DFT results

ordered zinc-blende Si$_{0.5}$Ge$_{0.5}$ (F$\bar{4}$3m), ruthenium hopping between interstitial positions, q = 0, unpaired electrons: 2 by HSE06 (remark: The search reached its limit of time before it had tried every likely hop, so a lower path is likelier than usual) → 3D migration barrier 1.11 eV
BaRuZn2Ga (P4/mmm) by r²SCAN → barium 5p occupation number per atom 6.0, barycentre of the filled part of the Ba 5p band referenced to the Fermi energy -13.85 eV, ruthenium 4d occupation number per atom 7.9, barycentre of the filled part of the Ru 4d band referenced to the Fermi energy -1.89 eV, zinc 3d occupation number per atom 10, barycentre of the filled part of the Zn 3d band referenced to the Fermi energy -6.83 eV
GaAl(PO$_4$)$_2$ (C2) by r²SCAN → phonon cutoff frequency 1237 cm⁻¹, highest LO phonon frequency at Γ 1237 cm⁻¹, mean phonon frequency 527 cm⁻¹, Debye temperature from the mean phonon frequency 1012 K, width of the largest phonon bandgap 288 cm⁻¹, zero-point energy 98.1 meV atom⁻¹
manganese(II) sulfate (Pmn2$_1$) by r²SCAN+U → bulk modulus 73 GPa
Sr5Co2N4 (P4/ncc), at 300 K by r²SCAN → lattice thermal conductivity 2.3 W m⁻¹ K⁻¹, phonon thermal conductivity of the isotopically pure crystal 2.3 W m⁻¹ K⁻¹, lattice contribution to the thermal conductivity with 100 nm grains 1.6 W m⁻¹ K⁻¹, phonon thermal diffusivity 1.3 mm²/s, volumetric specific heat at constant volume 1.72 MJ/(m³ K), anharmonic phonon linewidth as a percentage of phonon frequency (weighted by heat capacity) 3.3
Co$_4$HfNbSi$_4$ (Cmmm) by MACE-MPA-0 (machine-learned potential) (remark: without LO-TO splitting) → ω$_{max}$(Γ) 492 cm⁻¹
Sr$_2$ScGaO$_5$ (Cmc2$_1$) by r²SCAN → closest Ga–O contact distance 1.81 Å, closest Sc–O contact distance 1.97 Å, closest Sr–O contact distance 2.51 Å
Mg$_3$Ni$_2$Sn$_3$ (Cmcm) by r²SCAN → interband imaginary permittivity ε″ at 3 eV 17, interband imaginary permittivity ε″ at 5 eV 6.7
Ti$_3$Ta$_2$NbC$_6$ (C2/m) by r²SCAN → absorptive part ε$_2$ of the interband dielectric function averaged from 800 to 2500 nm 9.0
AgAsO$_2$ (C2) by r²SCAN → maximum longitudinal piezoelectric stress coefficient 0.70 C/m2, maximum longitudinal piezoelectric strain coefficient 12.4 pC/N, largest shear piezoelectric strain coefficient 14.6 pC/N, hydrostatic charge coefficient d$_h$ (absolute value) 6.5 pC/N, maximum longitudinal piezoelectric voltage coefficient 118 mV m/N, largest squared electromechanical coupling coefficient for thickness vibration 6.5 %
Nb4Rh4Sn3Sb (P-43m), -0.5% biaxial strain in the (111) plane by r²SCAN → lowest zone-center optical phonon frequency (negative if imaginary) 73.63 cm⁻¹
Zr4C3Si (P63/mmc), neutral H interstitial, 64-atom cell by r²SCAN (remark: doubtful) → DOS near E$_F$ (about ±0.4 eV) 0.203 states/eV per atom
Na2PH (Cmcm) by r²SCAN → formation energy relative to the convex hull 0.0 meV atom⁻¹, cohesive energy (E$_{coh}$) 2.41 eV per atom, calculated density 1.61 g/cc
Zn$_2$GaSbN$_4$ (I$\bar{4}$) by r²SCAN → calculated density 6.31 g/cc, energy relative to competing phases 31 meV atom⁻¹, cohesive energy (E$_{coh}$) 3.60 eV per atom
Ag2CrO5 (C2/c) by r²SCAN → calculated electronic band gap 0.13 eV
La6Mg2CO (Fm-3m) by r²SCAN → electric field gradient V$_{zz}$ at La -23.2 ×10²¹ V/m², EFG asymmetry parameter η at the La site 0.00, magnitude of the La quadrupole coupling constant 115 MHz, highest zero-field quadrupole resonance frequency of the La nuclei 24.7 MHz, electric field gradient V$_{zz}$ at Mg 0.00 ×10²¹ V/m², electric field gradient V$_{zz}$ at C 0.00 ×10²¹ V/m²
ScPt2Al (Fm-3m) by r²SCAN → elastic modulus c$_{11}$ 172 GPa, elastic modulus c$_{12}$ 168 GPa, elastic modulus c$_{44}$ 38.6 GPa
Fddd Sc2Te3(001) on Fm-3m PbS(110) by r²SCAN+rVV10 → work of separation W$_{sep}$ 1.06 J/m^2, minimum interfacial distance 2.57 Å
PtSe (P4$_2$/mmc) by r²SCAN shifted to the HSE06 gap → photon energy at which the direct absorption coefficient reaches 10 μm⁻¹ 2.21 eV, theoretical maximum power conversion efficiency of a 0.5 μm thick solar cell from direct absorption 14.4 %
ordered Cd$_{0.2}$Zn$_{0.8}$S (P3m1) by r²SCAN → refractive index n$_⊥$ for polarisation normal to c 2.315, refractive index for light polarized along the c axis 2.359
KNbO$_3$/Ba$_x$Ca$_{1-x}$TiO$_3$ (x = 0.5) interface, (001) orientation, at the in-plane lattice constant of KNbO$_3$ by a dielectric-dependent hybrid with spin–orbit coupling → valence band offset (first layer relative to the second layer) -0.110 eV, calculated band gap E$_g$ of the first layer 2.889 eV, calculated band gap E$_g$ of the second layer 3.294 eV
CaMg2S3 (P-3m1) by r²SCAN shifted to the HSE06 gap → RI (long-wavelength limit) 2.20, high-frequency relative permittivity 4.84, n at 589 nm 2.28, static electronic birefringence 0.007, 589 nm birefringence 0.008, Abbe number V$_d$ 23
Yb(H$_2$SO$_4$)$_2$(HSO$_4$)$_2$ (P$\bar{1}$) by r²SCAN+rVV10 → elastic modulus c$_{45}$ 2.8 GPa, elastic modulus c$_{46}$ 3.4 GPa, elastic modulus c$_{56}$ -4.4 GPa
BaCe$_2$O$_2$N$_2$ (R$\bar{3}$m) by r²SCAN → formation energy -2.31 eV per atom